Computed values

r2SCAN+SOC gives Cu3Al (space group R-3m) a unit cell volume (hexagonal axes, 12 atoms) of 148.4 Å³ and a volume per atom of 12.36 Å³.
PET-OMat-S (machine-learned potential) gives Cs2SnBrCl5 (space group I4mm, tetragonal) a unit cell volume of 639.9 Å³, a number of atoms in the cell of 18 and a volume per atom of 35.55 Å³.
r²SCAN predicts that BaBi2Sc2Se7 (space group R32, rhombohedral) has a unit cell volume (hexagonal axes, Z = 3) of 1502 Å³.
r2SCAN+rVV10 predicts that MnSb2F12 (space group P-1, triclinic) has a unit cell volume (Z = 1) of 199.0 Å³.